Computed values

In2LaSrAs3 (11-20) surface (P3m1, No. 156) by RPBE => adsorption energy of N by RPBE 0.28 eV
Rh3Ru2 (0001) surface (R-3m, No. 166) by RPBE => adsorption energy of N by RPBE -0.20 eV, adsorption energy of O by RPBE 0.42 eV, adsorption energy of N less that of O by RPBE -0.62 eV
Tl2HoCa (100) surface (P4/mmm, No. 123) by RPBE => adsorption energy of N by RPBE -1.17 eV
dimolybdenum phosphide (Pnnm, No. 58) by RPBE => adsorption energy of N by RPBE -1.72 eV